DFT results

Calculations on MgV₄O₁₀ (space group P1̄, No. 2) with r2SCAN+U yield a density of 3.54 g/cm³ and a formation energy with respect to competing phases of 20 meV/atom.